Formula & System & Functional & Computed smallest direct gap [eV] \\
\hline
black orthorhombic PbCsI$_{3}$ & [100] axis strained uniaxially by -2.4% & PBEsol & 2.401 \\